Calculated properties

Crystal	Space group	Functional	Result
GeN8Si3Sn2	Pm, no. 6	PBEsol	volume of the unit cell 174.9 Å³; number of atoms in the cell 14; volume per atom 12.50 Å³
CaNiAgGe2	I-4m2	r2SCAN	volume of the unit cell (Z = 2) 183.4 Å³; volume per atom 18.34 Å³
Be15V6Cu8	Fm-3m	PBE	volume of the unit cell (Z = 4) 1167 Å³; volume per atom 10.06 Å³
GeSiTa2	Pmm2, no. 25	PBEsol	volume of the unit cell 64.27 Å³; number of formula units Z 1; volume per atom 16.07 Å³
AsGaIn2P2	P3m1, no. 156	LDA	volume of the unit cell 142.8 Å³; number of formula units Z 1; volume per atom 23.80 Å³
Sr2Cd4AlInSi2	C2	HSE06	volume of the unit cell 482.0 Å³; number of formula units Z 2; volume per atom 24.10 Å³
Ba3GaO	Pm-3m, no. 221	r²SCAN+D4	volume of the unit cell 158.4 Å³; number of formula units Z 1
Fe5Mn3V4	P63/mmc, no. 194	PBE	volume of the unit cell (24 atoms) 279.8 Å³
CsGdTe3Zn	Cmcm, no. 63	r2SCAN	volume of the unit cell (24 atoms) 897.6 Å³
MgNdNi2P2	P-3m1, no. 164	PBEsol	volume of the unit cell 90.22 Å³; number of atoms in the cell 6
NiS6V3	P1, no. 1	r2SCAN	volume of the unit cell (10 atoms) 167.2 Å³
STe2Ti	P21/m, no. 11	rVV10	volume of the unit cell (8 atoms) 196.8 Å³; volume per atom 24.60 Å³